Compound  Symmetry  Method  Result
metacinnabar (mercury sulfide)  -  GGA-PBEsol  unit-cell volume (Z = 4) 204.2 Å³
Fe2TcO5  C2/c  r2SCAN+U  unit-cell volume 343.4 Å³; number of atoms in the cell 32